PBEsol gives the (100) facet of tetragonal NbEuNaKO$_{5}$ (P4/nmm) (11.3 Å film) a work function of 3.37 eV.
r2SCAN+rVV10 with HSE06 band edges gives the F$_{\mathrm{Se}}$ defect in triclinic In$_{2}$ZnSe$_{2}$S$_{2}$ (P1) (site 1a at 0.13 0.64 0.73) (remark: further charges may be stable) a transition level above valence band (+1/-1) of 1.53 eV and a transition level below conduction band (+1/-1) of 0.65 eV.
rMS-RPBEl predicts that cubic Si$_{4}$GeC$_{3}$ (P-43m) (+0.8% biaxial strain in the (001) plane) has a density of states within about 0.2 eV of the Fermi level of 0.135 states/eV per atom, an energy relative to the unstrained cell of 1.395 meV/atom and a mean in-plane stress, positive in tension of 2.306 GPa.
a dielectric-dependent hybrid with spin–orbit coupling predicts that KTa0.75Nb0.25O3/LaScO3 on KTa0.75Nb0.25O3(001) (remark: this method failed a lab check: barrier for electrons) has an electron barrier from the first layer into the second of 2.753 eV.
r2SCAN predicts that tetragonal Ag$_{3}$MgCa$_{4}$ (P4/mmm) has a quadrupole coupling size (Mg) of 0.698 MHz and a highest NQR line (Mg) of 0.210 MHz.
PET-MAD-S 1.6 (machine-learned potential) predicts that Cd6TiO8 (Fm-3m) (at 6 GPa) has a volume of 12.8 Å³ per atom.
HSE06 predicts that orthorhombic Ga$_{4}$InP$_{2}$As$_{3}$ (Imm2) (-3% uniaxial strain along [010]) has a calculated band gap of 1.52 eV.
HSE06 predicts that the As$_{\mathrm{O}}$ defect (6-fold site) in antiferrodistortive strontium titanium trioxide (1 in 24) (remark: doubtful: it includes the strain energy of another functional's geometry) has a substitution energy of 9.16 eV.
r2SCAN with HSE06 band edges gives Cd vacancy in CdSiAsP (Cc) (in the growth that favours it most) a formation energy with Fermi level at valence band top (charge +4) of 2.62 eV, a formation energy with Fermi level at valence band top (charge +3) of 2.50 eV, a formation energy with Fermi level at valence band top (charge +2) of 2.48 eV, a formation energy with Fermi level at valence band top (charge +1) of 2.92 eV, a formation energy with Fermi level at valence band top (charge 0) of 2.77 eV and a formation energy with Fermi level at valence band top (charge -1) of 2.94 eV.
LDA gives the (11-20) facet of rhombohedral Ta$_{11}$AlN$_{12}$ (R32) a surface energy of 2.70 J/m².
r2SCAN gives orthorhombic ZnPdHf (Cmcm) a bulk modulus of 152 GPa.
r2SCAN+rVV10 predicts that KTlCuCl3 (Cmcm) has an energy above hull of 10 meV/atom, a cohesive energy of 3.27 eV/atom, a density of 4.55 g/cm³ and a formation energy with spin-orbit coupling of -1.349 eV/atom.
r2SCAN gives MnCo3Si4 (R3) a mean Bader charge (Mn) of -0.08 e, a mean Bader charge (Co) of -0.44 e and a mean Bader charge (Si) of 0.35 e.
r2SCAN+rVV10 gives Ru2CeGe2 (I4/mmm) a net magnetic moment of 0.19 μB per atom. Measurements on Ru2CeGe2 (I4/mmm) find a saturation moment per atom of 0.43 μB.
r2SCAN predicts that monoclinic Al$_{3}$Ga$_{2}$La (C2/m) has an electrons per atom (filled shells, La 5d) of 2.2, a band centre from the Fermi level (filled shells, La 5d) of -2.36 eV, an electrons per atom (filled shells, La 4f) of 0.2, a band centre from the Fermi level (filled shells, La 4f) of -1.50 eV, an electrons per atom (filled shells, Ga 4s) of 1.0 and a band centre from the Fermi level (filled shells, Ga 4s) of -6.73 eV.
r2SCAN predicts that chalcopyrite cadmium silicon diphosphide (-0.8% uniaxial strain along [110]) has a hole mass (harmonic mean over directions) of 0.298 m_e, an energy relative to the unstrained cell of 0.455 meV/atom and a uniaxial stress, positive in tension of -0.866 GPa. In experiments on unstrained CdSiP2 (chalcopyrite, I-42d), the hole mass is 0.7 m_e.
r2SCAN gives B2 cobalt monoaluminide (Pm-3m) a density of 6.27 g/cm³, an energy above competing phases of -98 meV/atom, a cohesive energy of 4.70 eV/atom and a states at Fermi level of 0.18 per eV per atom. Experiment gives it a density of 6.14 g/cm³ (B2, from lattice parameters).
r2SCAN gives a chemically disordered alloy of CuGa$_{0.125}$B$_{0.875}$Se$_{2}$ (I-42d) a mixing energy of 14.7 meV/atom, an interaction parameter of 0.537 eV per shared site, a density of 5.69 g/cm³ and a volume above Vegard's law of 0.0 %.
HSE06 with spin–orbit coupling predicts that holes in CuAu2InO6 (C2/c) has a Seebeck coefficient at 600 K (doping 1e+18 per cm³) of 789 μV/K, a Seebeck coefficient at 600 K (doping 1e+19 per cm³) of 591 μV/K, a Seebeck coefficient at 600 K (doping 1e+20 per cm³) of 392 μV/K and a Seebeck coefficient at 600 K (doping 1e+21 per cm³) of 193 μV/K.
SevenNet-0 (machine-learned potential) predicts that tetragonal RhRuZr$_{4}$ (P4/mmm) has a shear modulus (Hill average) of 12.25 GPa, a Young's modulus (Hill average) of 35.52 GPa, an elastic constant C11 of 150.3 GPa, an elastic constant C12 of 125.9 GPa, an elastic constant C13 of 99.42 GPa and an elastic constant C33 of 126.5 GPa.
r2SCAN+rVV10 predicts that cubic NbCrBa$_{2}$O$_{6}$ (Fm-3m) (-1.6% uniaxial strain along [111]) (remark: not the ground state) has a mean electron effective mass of 0.61 electron masses.
r2SCAN gives Ni14GaP (P4/mmm) a field gradient Vzz (Ga) of 0.05 ×10²¹ V/m², a field gradient's asymmetry (Ga) of 0.00, a quadrupole coupling size (Ga) of 0.212 MHz, a highest NQR line (Ga) of 0.106 MHz, a field gradient Vzz (P) of -0.11 ×10²¹ V/m² and a field gradient's asymmetry (P) of 0.00.
Boltzmann equation in r2SCAN+U predicts that ScCrSbO6 (Cc) has a share of the lattice thermal conductivity that is tunnelling between modes at 300 K by the Boltzmann equation in r2SCAN+U of 5.89 % and a mean width of the phonons, as a share of their frequency, in r2SCAN+U at 300 K of 1.7 %.
r2SCAN gives orthorhombic W$_{5}$Ta (Cmmm) a bulk modulus of 300 GPa.